Computed values

SnB2O3F2 [P31m], at 300 K
functional: r2SCAN+rVV10
cubic forces at classical thermal displacements percent of harmonic: 12
four phonon percent of heat carrying phonons scattering: 6
tunnelling percent of conductivity: 2

Ti2GeTc3O12 [I41md]
functional: r2SCAN+U
volume: 10.6 Å³/atom

OF2 [I4_1/amd], at 0.5 GPa
functional: HSE06+D3(BJ)
theoretical smallest direct gap: 5.567 eV

YCuSnSeS2 [Cmcm], conduction electrons
functional: HSE06 with spin–orbit coupling
highest power factor over relaxation time (300 K): 14 ×10¹⁰ W/(m K² s)
highest power factor over relaxation time (600 K): 30 ×10¹⁰ W/(m K² s)
highest power factor over relaxation time (900 K): 46 ×10¹⁰ W/(m K² s)

InGeSe [R-3m]
functional: r2SCAN+rVV10
bulk modulus: 35 GPa

PbHgI2 [R3m]
functional: r2SCAN shifted to the HSE06 gap with spin–orbit coupling
theoretical onset above band gap: 0.12 eV
onset of direct absorption at 10 per μm: 2.55 eV
direct absorption at 589 nm: 3.1 per μm
efficiency of an ideal solar cell 0.5 μm thick by direct absorption: 26.7 %

Mn2NiPd6 [Fmmm]
functional: r2SCAN
formation energy: -0.29 eV/atom

Cs4AsH [C2/c]
functional: r2SCAN+rVV10
electrons per atom (filled shells, Cs 5p): 5.9
band centre from the valence band top (filled shells, Cs 5p): -10.06 eV
electrons per atom (filled shells, As 4s): 1.8
band centre from the valence band top (filled shells, As 4s): -8.29 eV
electrons per atom (filled shells, As 4p): 4.8
band centre from the valence band top (filled shells, As 4p): -0.33 eV

CePdI6 [P-31m]
functional: r2SCAN+rVV10
mean electron effective mass: 49.00 m_e

Cu2InAlSe4 [I-42m]
functional: HSE06
theoretical least direct gap: 1.18 eV
theoretical band gap with spin-orbit coupling: 1.15 eV

Y5MgAu6 [Immm]
functional: r2SCAN
states at the Fermi level per eV per atom of its element (Y 4d): 0.73
states at the Fermi level per eV per atom of its element (Au 5d): 0.078

Y(OH)Se [P21/m]
functional: r2SCAN
gap slope with pressure: -17.5 meV/GPa
theoretical gap slope with log volume: 1.15 eV
theoretical least direct gap slope with log volume: 1.41 eV
hydrostatic bulk modulus: 65.5 GPa